{"compound": "Al1 N1 Zr6", "space_group": "#148", "method": "r²SCAN", "total spin moment [μB/formula unit]": 0.00}
{"compound": "perovskite YTiO3", "space_group": "#62", "method": "HSE06+D3", "net magnetic moment per formula unit [μB]": 1.0}
{"compound": "As2 Ba1 Co1 Ir1", "space_group": "#129", "method": "r²SCAN", "remark": "the magnetic order is undecided", "total magnetic moment per formula unit [μB]": 0.00}
{"compound": "SrCr3Ga5", "space_group": "P3m1", "method": "r²SCAN", "net magnetic moment [μB/formula unit]": 0.11}